DFT results

Task: estimate the DFT (r2SCAN) result for Ba2Ag3In5 (P-4m2).
Answer: EFG tensor eigenvalue Vzz for Ba -3.61 ×10²¹ V/m², asymmetry parameter of the electric field gradient at Ba 0.29, modulus of the barium nuclear quadrupole coupling e²Qq/h 20.6 MHz and highest Ba NQR frequency 10.4 MHz

Q: What does r²SCAN+rVV10 give for NiSc6Br10 (P-1)?
A: The EFG tensor eigenvalue Vzz for Ni is -1.09 ×10²¹ V/m², the asymmetry parameter of the electric field gradient at Ni is 0.64, the modulus of the nickel nuclear quadrupole coupling e²Qq/h is 4.26 MHz and the highest Ni NQR frequency is 2.27 MHz.

Task: estimate the DFT (r2SCAN) result for LaYInGa (P4mm).
Answer: EFG tensor eigenvalue Vzz for La -4.10 ×10²¹ V/m², asymmetry parameter of the electric field gradient at La 0.00, modulus of the lanthanum nuclear quadrupole coupling e²Qq/h 20.4 MHz, highest La NQR frequency 4.38 MHz, EFG tensor eigenvalue Vzz for Y 2.22 ×10²¹ V/m² and asymmetry parameter of the electric field gradient at Y 0.00

Task: estimate the DFT (r2SCAN) result for CsIrO4 (I41/a).
Answer: EFG tensor eigenvalue Vzz for Cs -1.85 ×10²¹ V/m², asymmetry parameter of the electric field gradient at Cs 0.02, modulus of the cesium nuclear quadrupole coupling e²Qq/h 0.153 MHz, highest Cs NQR frequency 0.033 MHz, EFG tensor eigenvalue Vzz for O 11.6 ×10²¹ V/m² and asymmetry parameter of the electric field gradient at O 0.02

Q: What does DFT (r2SCAN) give for BaHfAu2Ga2 (P-6m2)?
A: The EFG tensor eigenvalue Vzz for Ga is 7.16 ×10²¹ V/m², the asymmetry parameter of the electric field gradient at Ga is 0.00, the modulus of the gallium nuclear quadrupole coupling e²Qq/h is 29.6 MHz and the highest Ga NQR frequency is 14.8 MHz.

Task: estimate the DFT (r2SCAN) result for ZrRuAl5 (P4/mmm).
Answer: EFG tensor eigenvalue Vzz for Zr -4.74 ×10²¹ V/m², asymmetry parameter of the electric field gradient at Zr 0.00, modulus of the zirconium nuclear quadrupole coupling e²Qq/h 20.2 MHz, highest Zr NQR frequency 6.05 MHz, EFG tensor eigenvalue Vzz for Ru 0.06 ×10²¹ V/m² and asymmetry parameter of the electric field gradient at Ru 0.00

Q: What does DFT (r2SCAN) give for CaNiGaSi (R3m)?
A: The EFG tensor eigenvalue Vzz for Ca is -1.25 ×10²¹ V/m², the asymmetry parameter of the electric field gradient at Ca is 0.00, the modulus of the calcium nuclear quadrupole coupling e²Qq/h is 1.23 MHz, the highest Ca NQR frequency is 0.264 MHz, the EFG tensor eigenvalue Vzz for Ni is 1.08 ×10²¹ V/m² and the asymmetry parameter of the electric field gradient at Ni is 0.00.

Task: estimate the DFT (r2SCAN) result for Y2Ir2In (C2/c).
Answer: EFG tensor eigenvalue Vzz for Y 6.43 ×10²¹ V/m², asymmetry parameter of the electric field gradient at Y 0.78, EFG tensor eigenvalue Vzz for In -15.1 ×10²¹ V/m², asymmetry parameter of the electric field gradient at In 0.04, modulus of the indium nuclear quadrupole coupling e²Qq/h 282 MHz and highest In NQR frequency 47.0 MHz

Task: estimate the r²SCAN+rVV10 result for ordered Rb1.5K0.5TlI3 (C2/m).
Answer: EFG tensor eigenvalue Vzz for K 0.24 ×10²¹ V/m², asymmetry parameter of the electric field gradient at K 0.13, modulus of the potassium nuclear quadrupole coupling e²Qq/h 0.343 MHz, highest K NQR frequency 0.172 MHz, EFG tensor eigenvalue Vzz for Tl 1.04 ×10²¹ V/m² and asymmetry parameter of the electric field gradient at Tl 0.10

Q: What does DFT (r2SCAN) give for Sc3AgC (Imma)?
A: The EFG tensor eigenvalue Vzz for Ag is -6.17 ×10²¹ V/m², the asymmetry parameter of the electric field gradient at Ag is 0.12, the EFG tensor eigenvalue Vzz for C is -0.21 ×10²¹ V/m² and the asymmetry parameter of the electric field gradient at C is 0.01.

Q: What does r²SCAN+rVV10 give for 1T-PtS2?
A: The EFG tensor eigenvalue Vzz for S is -5.92 ×10²¹ V/m², the asymmetry parameter of the electric field gradient at S is 0.00, the modulus of the sulfur nuclear quadrupole coupling e²Qq/h is 9.93 MHz and the highest S NQR frequency is 4.96 MHz.

Task: estimate the DFT (r2SCAN) result for CrNiRuRh (Pmmm).
Answer: EFG tensor eigenvalue Vzz for Rh 2.40 ×10²¹ V/m² and asymmetry parameter of the electric field gradient at Rh 0.77

Q: What does DFT (r2SCAN) give for Y6GeTe2S3 (C2/m)?
A: The EFG tensor eigenvalue Vzz for Ge is -1.00 ×10²¹ V/m², the asymmetry parameter of the electric field gradient at Ge is 0.57, the modulus of the germanium nuclear quadrupole coupling e²Qq/h is 4.73 MHz, the highest Ge NQR frequency is 0.768 MHz, the EFG tensor eigenvalue Vzz for Te is 4.35 ×10²¹ V/m² and the asymmetry parameter of the electric field gradient at Te is 0.00.

Q: What does DFT (r2SCAN) give for CsCdGaF6 (Imma)?
A: The EFG tensor eigenvalue Vzz for Cs is -0.97 ×10²¹ V/m², the asymmetry parameter of the electric field gradient at Cs is 0.51, the modulus of the cesium nuclear quadrupole coupling e²Qq/h is 0.080 MHz, the highest Cs NQR frequency is 0.017 MHz, the EFG tensor eigenvalue Vzz for Cd is 8.02 ×10²¹ V/m² and the asymmetry parameter of the electric field gradient at Cd is 0.75.

Q: What does DFT (r2SCAN) give for GaVMo3S8 (R3m)?
A: The EFG tensor eigenvalue Vzz for Ga is -0.41 ×10²¹ V/m², the asymmetry parameter of the electric field gradient at Ga is 0.00, the modulus of the gallium nuclear quadrupole coupling e²Qq/h is 1.69 MHz, the highest Ga NQR frequency is 0.843 MHz, the EFG tensor eigenvalue Vzz for V is 0.26 ×10²¹ V/m² and the asymmetry parameter of the electric field gradient at V is 0.00.

Q: What does r²SCAN+rVV10 give for C11H14N4O9Zn (P-1)?
A: The EFG tensor eigenvalue Vzz for Zn is -4.98 ×10²¹ V/m², the asymmetry parameter of the electric field gradient at Zn is 0.78, the modulus of the zinc nuclear quadrupole coupling e²Qq/h is 14.7 MHz and the highest Zn NQR frequency is 4.04 MHz.

Q: What does r²SCAN+rVV10 give for Cu3AsTe4 (Pmn21)?
A: The EFG tensor eigenvalue Vzz for As is -0.59 ×10²¹ V/m², the asymmetry parameter of the electric field gradient at As is 0.71, the modulus of the arsenic nuclear quadrupole coupling e²Qq/h is 4.44 MHz and the highest As NQR frequency is 2.40 MHz.

Task: estimate the DFT (r2SCAN) result for V2Cu (P21/m).
Answer: EFG tensor eigenvalue Vzz for Cu 0.91 ×10²¹ V/m², asymmetry parameter of the electric field gradient at Cu 0.45, modulus of the copper nuclear quadrupole coupling e²Qq/h 4.83 MHz and highest Cu NQR frequency 2.50 MHz

Task: estimate the DFT (r2SCAN) result for Y2Ru3Si (R-3m).
Answer: EFG tensor eigenvalue Vzz for Si -3.20 ×10²¹ V/m² and asymmetry parameter of the electric field gradient at Si 0.00

Q: What does DFT (r2SCAN) give for ScZrZn2 (P4/mmm)?
A: The EFG tensor eigenvalue Vzz for Sc is -0.89 ×10²¹ V/m², the asymmetry parameter of the electric field gradient at Sc is 0.00, the modulus of the scandium nuclear quadrupole coupling e²Qq/h is 4.76 MHz, the highest Sc NQR frequency is 1.02 MHz, the EFG tensor eigenvalue Vzz for Zr is 1.59 ×10²¹ V/m² and the asymmetry parameter of the electric field gradient at Zr is 0.00.

Q: What does DFT (r2SCAN) give for Zr4FeCo3 (I4/mmm)?
A: The EFG tensor eigenvalue Vzz for Zr is -0.25 ×10²¹ V/m², the asymmetry parameter of the electric field gradient at Zr is 0.90, the modulus of the zirconium nuclear quadrupole coupling e²Qq/h is 1.07 MHz, the highest Zr NQR frequency is 0.288 MHz and the EFG tensor eigenvalue Vzz for Fe is 0.01 ×10²¹ V/m².

Task: estimate the DFT (r2SCAN) result for CaAg8Bi3 (P3m1).
Answer: EFG tensor eigenvalue Vzz for Ca -0.69 ×10²¹ V/m², asymmetry parameter of the electric field gradient at Ca 0.00, modulus of the calcium nuclear quadrupole coupling e²Qq/h 0.685 MHz and highest Ca NQR frequency 0.147 MHz

Task: estimate the r²SCAN+rVV10 result for BaBi2As2 (R-3m).
Answer: EFG tensor eigenvalue Vzz for Ba 1.15 ×10²¹ V/m², asymmetry parameter of the electric field gradient at Ba 0.00, modulus of the barium nuclear quadrupole coupling e²Qq/h 6.57 MHz, highest Ba NQR frequency 3.28 MHz, EFG tensor eigenvalue Vzz for Bi -46.9 ×10²¹ V/m² and asymmetry parameter of the electric field gradient at Bi 0.00

Q: What does DFT (r2SCAN) give for Ca2GeO4 (Pnma)?
A: The EFG tensor eigenvalue Vzz for Ge is -4.07 ×10²¹ V/m², the asymmetry parameter of the electric field gradient at Ge is 0.71, the modulus of the germanium nuclear quadrupole coupling e²Qq/h is 19.3 MHz and the highest Ge NQR frequency is 3.08 MHz.